Calculations on intermetallic CuSn$_{2}$ (space group Fm$\bar{3}$m, cubic) with r²SCAN yield a conventional cell volume (12 atoms) of 265.5 Å³.
Calculations on ordered In$_{2}$Se$_{1.5}$S$_{1.5}$ (space group P3m1, trigonal) with r²SCAN+rVV10 yield a unit cell volume of 257.3 Å³ and a number of atoms in the cell of 10.